Task: estimate the r2SCAN+rVV10 result for K3Gd(C2O4)3·3H2O (space group P-1).
Answer: electric field gradient (EFG) Vzz at gadolinium nuclei 2.46 ×10²¹ V/m², (Vxx − Vyy)/Vzz at the Gd site 0.86, absolute value of the nuclear quadrupole coupling constant of gadolinium 75.6 MHz and position of the highest-frequency peak in the gadolinium NQR spectrum 42.2 MHz

Task: estimate the r²SCAN result for In4Ag2Ba3 (space group C2/m).
Answer: electric field gradient (EFG) Vzz at silver nuclei 14.3 ×10²¹ V/m² and (Vxx − Vyy)/Vzz at the Ag site 0.05

Task: estimate the r²SCAN result for Ga2Pt4Ba (space group P4_2/mnm).
Answer: electric field gradient (EFG) Vzz at barium nuclei 4.44 ×10²¹ V/m², (Vxx − Vyy)/Vzz at the Ba site 0.77, absolute value of the nuclear quadrupole coupling constant of barium 25.3 MHz, position of the highest-frequency peak in the barium NQR spectrum 13.9 MHz, electric field gradient (EFG) Vzz at gallium nuclei 10.6 ×10²¹ V/m² and (Vxx − Vyy)/Vzz at the Ga site 0.29

Q: What does r²SCAN give for SnIn3Ca2 (space group Pmm2)?
A: The electric field gradient (EFG) Vzz at tin nuclei is 5.15 ×10²¹ V/m² and the (Vxx − Vyy)/Vzz at the Sn site is 0.13.

Q: What does r2SCAN+rVV10 give for Ba4RhI4 (space group C2/m)?
A: The electric field gradient (EFG) Vzz at rhodium nuclei is 10.2 ×10²¹ V/m² and the (Vxx − Vyy)/Vzz at the Rh site is 0.24.

Task: estimate the r2SCAN+U+rVV10 result for CrIn2TlBr6 (space group P2_1/c).
Answer: electric field gradient (EFG) Vzz at thallium nuclei -6.49 ×10²¹ V/m², (Vxx − Vyy)/Vzz at the Tl site 0.64, electric field gradient (EFG) Vzz at indium nuclei 1.58 ×10²¹ V/m², (Vxx − Vyy)/Vzz at the In site 0.21, absolute value of the nuclear quadrupole coupling constant of indium 29.4 MHz and position of the highest-frequency peak in the indium NQR spectrum 4.89 MHz

Q: What does r²SCAN give for Ir3Ni2Co4 (space group C2/m)?
A: The electric field gradient (EFG) Vzz at nickel nuclei is 1.06 ×10²¹ V/m², the absolute value of the nuclear quadrupole coupling constant of nickel is 4.14 MHz and the position of the highest-frequency peak in the nickel NQR spectrum is 2.10 MHz.

Q: What does r²SCAN give for Sc5Mg2Rh2Ag (space group P4/mbm)?
A: The electric field gradient (EFG) Vzz at magnesium nuclei is -0.49 ×10²¹ V/m², the (Vxx − Vyy)/Vzz at the Mg site is 0.01, the absolute value of the nuclear quadrupole coupling constant of magnesium is 2.34 MHz, the position of the highest-frequency peak in the magnesium NQR spectrum is 0.702 MHz, the electric field gradient (EFG) Vzz at rhodium nuclei is 8.43 ×10²¹ V/m² and the (Vxx − Vyy)/Vzz at the Rh site is 0.82.